{"compound": "FeNi₂Si", "space_group": "P4/mmm", "method": "r²SCAN", "maximum sphere-projected spin moment [μ_B]": 2.67}
{"compound": "Cu₃Y₂La", "space_group": "P4/mmm", "method": "r²SCAN", "imaginary dielectric function ε2 (interband only) at 0.5 eV": 52, "imaginary dielectric function ε2 (interband only) at 0.75 eV": 43, "imaginary dielectric function ε2 (interband only) at 1 eV": 34, "imaginary dielectric function ε2 (interband only) at 1.25 eV": 17, "imaginary dielectric function ε2 (interband only) at 1.5 eV": 11, "imaginary dielectric function ε2 (interband only) at 2 eV": 8.4}